Compound  Space group  Functional  Result
ordered Ba₀.₇₅Ca₀.₂₅S  Pm3̄m  PBEsol  volume of the unit cell 238.4 Å³; number of atoms in the cell 8
CoCu  R-3m  PBEsol  volume of the unit cell (hexagonal axes) 65.23 Å³; number of formula units Z 3
B1 barium sulfide  -  PBEsol  volume of the unit cell 253.8 Å³; number of atoms in the cell 8
tungsten digermanide  P6₂22  SCAN  volume of the unit cell 133.2 Å³; number of formula units Z 3; volume per atom 14.80 Å³
ThRh4Zn3  R-3m  r2SCAN  volume of the unit cell (hexagonal axes, Z = 3) 375.6 Å³
ScRhPtIn  I4̄m2  r2SCAN  volume of the unit cell (Z = 2) 134.6 Å³
VMn₅Si₂  R3̄m  r2SCAN  volume of the unit cell (hexagonal axes, 24 atoms) 268.1 Å³
Th₂InAs  P4/mmm  r2SCAN  volume of the unit cell 120.2 Å³; number of formula units Z 1
La₇GaCl₁₂  R3̄  r2SCAN+rVV10  volume of the unit cell (hexagonal axes) 1833 Å³; number of atoms in the cell 60
InAl₄N₅  I4̄  r2SCAN  volume of the unit cell 225.8 Å³; number of formula units Z 2; volume per atom 11.29 Å³
PtNi₂Ga  I4̄m2  PBEsol  volume of the unit cell (Z = 2) 98.72 Å³
barium disilicide  P6/mmm  OFR2  volume of the unit cell (3 atoms) 73.55 Å³